Calculated properties

ZrSn2S5Se (space group P3m1), biaxial ε∥ = -1.6%, (0001) plane by rVV10 → frequency of the lowest Γ-point optical mode (negative values denote imaginary frequencies) 21.10 cm-1
InAl3N3As (space group Pm) by PBEsol → frequency of the lowest Γ-point optical mode (negative values denote imaginary frequencies) 76.57 cm-1
Nb2CrMn (space group Fm-3m), ε = +2% along [001], all other strain components zero by HISS → frequency of the lowest Γ-point optical mode (negative values denote imaginary frequencies) 225.2 cm-1
Ga4AlP4As (space group I-4m2) by PET-OMAD-S (machine-learned potential) → frequency of the lowest Γ-point optical mode (negative values denote imaginary frequencies) 67.25 cm-1
Heusler VNi2Al by PBEsol → frequency of the lowest Γ-point optical mode (negative values denote imaginary frequencies) 124.2 cm-1
SrZrSi2O7 (space group C2), +2% biaxial strain in the (001) plane, other dimensions held by PBEsol → frequency of the lowest Γ-point optical mode (negative values denote imaginary frequencies) 42.96 cm-1, ε∞ (isotropic average) 3.429, mean long-wavelength refractive index 1.852
MgPd5 (space group Cmmm) by PBEsol → frequency of the lowest Γ-point optical mode (negative values denote imaginary frequencies) 125.8 cm-1
LaAlSe2 (space group P21) by PET-MAD-S 1.6 (machine-learned potential) → frequency of the lowest Γ-point optical mode (negative values denote imaginary frequencies) 75.41 cm-1
Li2SiSSe2 (space group Cmc21) by r2SCAN → frequency of the lowest Γ-point optical mode (negative values denote imaginary frequencies) 61.96 cm-1
In4N2PSb (space group P3m1), -3% biaxial strain in the (0001) plane by r2SCAN → frequency of the lowest Γ-point optical mode (negative values denote imaginary frequencies) 23.10 cm-1
H (space group P63/mmc), at a pressure of 1 GPa by rVV10 (remark: doubtful: two programs disagree under rVV10) → frequency of the lowest Γ-point optical mode (negative values denote imaginary frequencies) -179.5 cm-1
MoMnGaC (space group P-3m1) by PET-OMat-S (machine-learned potential) → frequency of the lowest Γ-point optical mode (negative values denote imaginary frequencies) 77.71 cm-1
monteponite (CdO), biaxial ε∥ = -1.2%, (001) plane by BLYP → frequency of the lowest Γ-point optical mode (negative values denote imaginary frequencies) 197.8 cm-1
Ca2CoO3 (space group P-3m1) by HSE06 → frequency of the lowest Γ-point optical mode (negative values denote imaginary frequencies) 145.6 cm-1
L12 ZrAl3 (space group Pm-3m), at a pressure of 6 GPa by HSE06 → frequency of the lowest Γ-point optical mode (negative values denote imaginary frequencies) 236.9 cm-1
tetragonal CHN (space group I4mm), at a pressure of 1 GPa by r2SCAN+D3(BJ) → frequency of the lowest Γ-point optical mode (negative values denote imaginary frequencies) 244.8 cm-1
Ca3YLu2Ir6 (space group Cmmm) by PBEsol → frequency of the lowest Γ-point optical mode (negative values denote imaginary frequencies) 62.38 cm-1
InZr3Bi5 (space group P6/mmm) by PET-OMat-S (machine-learned potential) → frequency of the lowest Γ-point optical mode (negative values denote imaginary frequencies) -76.08 cm-1
TiNiCuAl (space group P-6m2) by PBEsol → frequency of the lowest Γ-point optical mode (negative values denote imaginary frequencies) 109.1 cm-1, phonon-limited basal-plane resistivity at 300 K 50.16 μΩ·cm, 300 K lattice-scattering resistivity along c 121.2 μΩ·cm, λe-ph 0.483, 300 K electron mean free path 3.776 nm
Hf2MoN3 (space group Immm) by PBEsol → frequency of the lowest Γ-point optical mode (negative values denote imaginary frequencies) -65.92 cm-1
AlSeI (space group C2/m) by rVV10 → frequency of the lowest Γ-point optical mode (negative values denote imaginary frequencies) 31.69 cm-1
SnSi3 (space group P3m1), under uniaxial strain of -2% in the [0001] direction by r2SCAN → frequency of the lowest Γ-point optical mode (negative values denote imaginary frequencies) 67.02 cm-1, average κL at 300 K 56.33 W/m·K, 300 K lattice thermal conductivity (LTC) transverse to the c axis 66.67 W/m·K, lattice thermal conductivity parallel to c (300 K) 35.66 W/m·K, average κL at 300 K (isotopically pure) 64.83 W/m·K
rock-salt TaC (space group Fm-3m), ε = +3% along [111], all other strain components zero by PBEsol → frequency of the lowest Γ-point optical mode (negative values denote imaginary frequencies) 521.4 cm-1
CGe2Si5 (space group Pmm2) by PBEsol → frequency of the lowest Γ-point optical mode (negative values denote imaginary frequencies) 76.32 cm-1
Ti4IrCu (space group P4/mmm) by PET-OMat-S (machine-learned potential) → frequency of the lowest Γ-point optical mode (negative values denote imaginary frequencies) 98.54 cm-1
NiGe (space group P4/nmm), biaxial ε∥ = -4.5%, (110) plane by PET-MAD-S 1.6 (machine-learned potential) → frequency of the lowest Γ-point optical mode (negative values denote imaginary frequencies) 82.87 cm-1
YMn2Ga2C (space group P4/mmm) by HSE06 → frequency of the lowest Γ-point optical mode (negative values denote imaginary frequencies) 135.8 cm-1
Bi2VAsO8 (space group I-4) by CHGNet 0.3.0 (machine-learned potential) → frequency of the lowest Γ-point optical mode (negative values denote imaginary frequencies) -50.87 cm-1
CuCd2GaS4 (space group I-4) by r2SCAN → frequency of the lowest Γ-point optical mode (negative values denote imaginary frequencies) 61.59 cm-1
CdYZn4 (space group P6/mmm) by HISS → frequency of the lowest Γ-point optical mode (negative values denote imaginary frequencies) 75.64 cm-1
V4InGa (space group C2/m) by HSE06 → frequency of the lowest Γ-point optical mode (negative values denote imaginary frequencies) 132.0 cm-1
Ag2ZnGeTe4 (space group I-4), sheared by +2.4% between the [100] and [001] axes by PBEsol → frequency of the lowest Γ-point optical mode (negative values denote imaginary frequencies) 28.40 cm-1